{"compound": "chalcopyrite copper aluminum diselenide", "space_group": "I-42d", "system": "Al 2p core level, reference: aluminium, in space group 225", "method": "r2SCAN", "BE relative to the VBM [eV]": 74.01, "XPS binding energy shift [eV]": 1.31, "core-level binding energy shift due to initial-state effects [eV]": 0.55, "final-state contribution to the core-level shift [eV]": 0.76}